DFT results

GaGe3Ni4Sr2 in P-4m2
functional: r²SCAN
imaginary part of the interband dielectric function at 0.5 eV: 76
imaginary part of the interband dielectric function at 0.75 eV: 48
imaginary part of the interband dielectric function at 1 eV: 30
imaginary part of the interband dielectric function at 1.25 eV: 21
imaginary part of the interband dielectric function at 1.5 eV: 15
imaginary part of the interband dielectric function at 2 eV: 11

Y2Pt6B in R-3m
functional: r²SCAN
imaginary part of the interband dielectric function at 3 eV: 14
imaginary part of the interband dielectric function at 5 eV: 9.8

YHfRu2 in P4/mmm
functional: r²SCAN
imaginary part of the interband dielectric function at 3 eV: 12
imaginary part of the interband dielectric function at 5 eV: 11

InLa8 in C2/m
functional: r²SCAN
imaginary part of the interband dielectric function at 3 eV: 8.9
imaginary part of the interband dielectric function at 5 eV: 3.8

Ca5LaTl6 in Cmmm
functional: r²SCAN
imaginary part of the interband dielectric function at 3 eV: 7.3
imaginary part of the interband dielectric function at 5 eV: 5.6

LaGa3Ge in Cmcm
functional: r²SCAN
imaginary part of the interband dielectric function at 0.5 eV: 86
imaginary part of the interband dielectric function at 0.75 eV: 60
imaginary part of the interband dielectric function at 1 eV: 58
imaginary part of the interband dielectric function at 1.25 eV: 46
imaginary part of the interband dielectric function at 1.5 eV: 38
imaginary part of the interband dielectric function at 2 eV: 26

Au2HgK6O in C2/m
functional: r²SCAN
imaginary part of the interband dielectric function at 3 eV: 5.1
imaginary part of the interband dielectric function at 5 eV: 2.0

LaMg2GeN in Cmcm
functional: r²SCAN
imaginary part of the interband dielectric function at 0.5 eV: 0.90
imaginary part of the interband dielectric function at 0.75 eV: 1.6
imaginary part of the interband dielectric function at 1 eV: 2.2
imaginary part of the interband dielectric function at 1.25 eV: 4.4
imaginary part of the interband dielectric function at 1.5 eV: 8.3
imaginary part of the interband dielectric function at 2 eV: 14